Calculated properties

According to HSE06 with spin–orbit coupling, electrons in the conduction band of K₂P₂S₆ [Immm] has a Seebeck coefficient at 900 K (doping 1e+18 per cm³) of -686 μV/K, a Seebeck coefficient at 900 K (doping 1e+19 per cm³) of -488 μV/K, a Seebeck coefficient at 900 K (doping 1e+20 per cm³) of -291 μV/K and a Seebeck coefficient at 900 K (doping 1e+21 per cm³) of -104 μV/K.
At the r2SCAN level, Ca₃P₂F [C2/c] shows an electrons per atom (filled shells, P 3p) of 4.7, a band centre from the valence band top (filled shells, P 3p) of -1.43 eV, an electrons per atom (filled shells, F 2p) of 5.8 and a band centre from the valence band top (filled shells, F 2p) of -6.46 eV.
At the r2SCAN with spin–orbit coupling level, La₄Ge₃ [I4̄3d] (remark: The undoped crystal's own electrons and holes change the coefficient by 10 μV/K or more up to 10¹⁹ per cm³ at 300 K, up to 10²⁰ at 600 K and up to 10²⁰ at 900 K, and the second set's often at heavier doping and lower temperature too. Those values, of which some even have their sign reversed, hang on the overlap, and on giving electrons and holes the same relaxation time. r2SCAN can close a real gap. HSE06 gives these bands no gap) shows a undoped Seebeck coefficient (300 K) of -6 μV/K, a undoped Seebeck coefficient (600 K) of 38 μV/K and a undoped Seebeck coefficient (900 K) of 41 μV/K.
At the HSE12s level, CoWAs₂ [P6₃/mmc] shows a density of states within about 0.2 eV of the Fermi level of 0.405 states/eV per atom, a shear modulus (Hill average) of 109.7 GPa, a Young's modulus (Hill average) of 275.3 GPa, an elastic constant C11 of 302.5 GPa, an elastic constant C12 of 118.2 GPa and an elastic constant C13 of 142.4 GPa.
At the PBEsol level, TiMoCo₅Pt [Pmm2] shows a density of states within about 0.2 eV of the Fermi level of 0.909 states/eV per atom, a shear modulus (Hill average) of 152.8 GPa, a Young's modulus (Hill average) of 385.2 GPa, a Poisson's ratio (Hill average) of 0.260, a longitudinal speed of sound in a polycrystal of 6.477 km/s and a transverse speed of sound in a polycrystal of 3.688 km/s.
At the r2SCAN+rVV10 level, BiCrS₃ [P2₁/m] shows a calculated band gap of 0.7 eV.
According to r2SCAN, Ba₃Sr₉Al₄O₁₆F₄ [P422] has a bulk modulus of 100 GPa.
According to r2SCAN with spin–orbit coupling, Ba4PdO6 [R-3c] has a undoped Seebeck coefficient (900 K) of 436 μV/K.